Compound	Space group	System	Method	Remark	Result
Ag2CaBaAs2	P-3m1	at 300 K	r²SCAN+rVV10	-	lattice thermal conductivity (a) 2.2 W/(m K); lattice thermal conductivity (b) 2.2 W/(m K); lattice thermal conductivity (c) 1.4 W/(m K)
HfSrF6	R-3m	-	r²SCAN	-	lowest optical phonon at the zone centre (negative if imaginary) -68.64 cm⁻¹; mean electronic relative permittivity 2.297; long-wavelength refractive index (mean over directions) 1.516; birefringence (extraordinary less ordinary index) 0.027
BaPd2In2Ga	P4/mmm	-	r²SCAN	-	field gradient Vzz (Ga) 14.5 ×10²¹ V/m²; field gradient's asymmetry (Ga) 0.00; quadrupole coupling size (Ga) 59.9 MHz; highest NQR line (Ga) 29.9 MHz
YZn(100)/NaHoS2(10-14) interface	-	-	r²SCAN+rVV10	-	shortest distance across 2.77 Å; interface dipole 0.35 eV
HgMg3Po4	P-43m	-	r²SCAN+rVV10	-	mean Bader charge (Mg) 1.56 e; mean Bader charge (Hg) 0.10 e; mean Bader charge (Po) -1.20 e
MnNbLaGe2	I-4m2	-	GGA-PBEsol	-	magnetic moment 0.40 μB/atom
LaAu3Ga2	C2/m	-	r²SCAN	-	states at Fermi level with spin-orbit coupling 0.48 per eV per atom
Sc2FeMnO6	P31m	-	r²SCAN+U	-	formation energy -2.90 eV/atom
LaYbOs2Si2	P4mm	-	r²SCAN	-	plasma frequency 2.67 eV; rms Fermi velocity 2.83 ×10⁵ m/s; resistivity times mean free path 20.4 ×10⁻¹⁶ Ω m²; lowest plasma frequency 2.56 eV; highest plasma frequency 2.88 eV; resistivity times mean free path along best axis 17.3 ×10⁻¹⁶ Ω m²
α-Si3N4	P31c	O atom occupying a N lattice site, site 6c at 0.0 0.69 0.04, in the growth that favours it most	r²SCAN with HSE06 band edges	-	formation energy with Fermi level in mid gap 1.68 eV
PtLaAs	P63/mmc	neutral B interstitial defect, 24-atom cell	GGA-PBEsol	-	density of states within about 0.4 eV of the Fermi level 0.372 states/eV per atom
S	P3221	p-type conduction	r²SCAN + spin-orbit coupling	-	Seebeck coefficient at 300 K (doping 1e+18 per cm³) 610 μV/K; Seebeck coefficient at 300 K (doping 1e+19 per cm³) 414 μV/K; Seebeck coefficient at 300 K (doping 1e+20 per cm³) 233 μV/K; Seebeck coefficient at 300 K (doping 1e+21 per cm³) 98 μV/K
RuAlBa2O6	Fm-3m	-	r²SCAN	-	largest spin moment within a sphere 1.49 μB
YPd3Al2	P63/mmc	-	r²SCAN	-	bulk modulus 126 GPa
wurtzite BP	P63mc	Se atom occupying a P lattice site	a hydrogen-like model (on r²SCAN's band mass)	a hydrogen-like estimate	defect's donor level by HSE06, below the conduction-band bottom 0.06 eV; defect's deepest level by HSE06, from the nearer band edge 0.06 eV
Mn2VZrHf2Si4	Cm	+1.6% uniaxial strain along [010]	HISS+SOC	-	density of states within about 0.2 eV of the Fermi level 0.338 states/eV per atom
InAg6Mg2	P42/mnm	-	r²SCAN	-	interband ε2 (0.5 eV) 99; interband ε2 (0.75 eV) 46; interband ε2 (1 eV) 25; interband ε2 (1.25 eV) 13; interband ε2 (1.5 eV) 8.5; interband ε2 (2 eV) 11
monolayer h-BN on HfTe2	-	-	r²SCAN+rVV10	-	unrelaxed work of separation 0.243 J/m²; spacing 3.595 Å; work function of the contact 4.871 eV; change of vacuum level on adding the sheet -0.169 eV
Co2TaMg	Fm-3m	on the lattice of MgZrCo2	WC	-	magnetic moment 0.24 μB/atom
Ag2CuSr3As3	R32	at 4 GPa	GGA-PBEsol	-	lowest optical phonon at the zone centre (negative if imaginary) 70.04 cm⁻¹
FeCrO3	R-3	-	r²SCAN	-	bulk modulus 220 GPa
Mo2CrWZr2	C2/m	-	LDA	doubtful: it includes the strain energy of another functional's geometry	formation energy -0.07 eV/atom
Ga2InTeSe2	P3m1	-2% biaxial strain in the (0001) plane	vdW-DF2	-	calculated band gap 0.49 eV
CoZnMg14O16	P4/mmm	-	r²SCAN+U	-	energy above hull 6 meV/atom; density 4.00 g/cm³
Tm2CoIn8	P4/mmm	-	r²SCAN	-	net moment without 4f moments 0.00 μB per formula unit
AlY3S6	Cmc21	-	r²SCAN	-	calculated least direct gap slope with log volume 1.20 eV; hydrostatic bulk modulus 69.4 GPa
double perovskite TiMgNd2O6	-	at 300 K	r²SCAN	-	median free path (heat carriers) 80 nm; median speed (heat carriers) 3.4 km/s; median lifetime (heat carriers) 20 ps
Ca2Co3Au	R-3m	-	GGA-PBEsol	-	lowest optical phonon at the zone centre (negative if imaginary) 117.7 cm⁻¹
Bi3Ba10Sb3	P-62m	-	r²SCAN+rVV10	-	distance to the next valence band of its spin 0.00 eV
Ag2GeS3	Cc	-	r²SCAN	-	refractive indices for light polarised (at θ = 81° from z and φ = 0° from x) 2.635; refractive indices for light polarised (along b) 2.757; refractive indices for light polarised (at θ = 9° from z and φ = 180° from x) 2.774
interstitial copper atom at the interface of AlN grown on (0001)-oriented GaN	-	2.85×10¹⁴ per cm²	HSE06	-	energy relative to the main interface site (as an interstitial, in the interior of GaN) -0.18 eV; energy relative to the main interface site (as an interstitial, in the interface) 0.00 eV; energy relative to the main interface site (as an interstitial, in the interior of AlN) 0.53 eV
alpha-W2YKO8	-	n-type carriers	r²SCAN + spin-orbit coupling	-	Seebeck coefficient at 600 K (doping 1e+18 per cm³) -776 μV/K; Seebeck coefficient at 600 K (doping 1e+19 per cm³) -577 μV/K; Seebeck coefficient at 600 K (doping 1e+20 per cm³) -379 μV/K; Seebeck coefficient at 600 K (doping 1e+21 per cm³) -180 μV/K